DFT results

Compound  Space group  Theory  Total spin moment M$_{spin}$ with spin–orbit coupling (SOC) [μB per formula unit]
rhombohedral ScCs$_{2}$Te$_{3}$O$_{12}$  R$\bar{3}$m  r²SCAN  1.00
rhombohedral PuB$_{2}$C  R$\bar{3}$m  r²SCAN  1.60
rhombohedral Cr$_{3}$W$_{2}$Ge  R$\bar{3}$m  r²SCAN  0.08
orthorhombic AlWV$_{2}$  Ama2  r²SCAN  0.87
Ta12NbO33  C2  r²SCAN  0.99
orthorhombic BiBa$_{6}$Se$_{4}$  Cmcm  r2SCAN+rVV10  0.95
orthorhombic PtNi$_{14}$Mo  Amm2  r²SCAN  8.81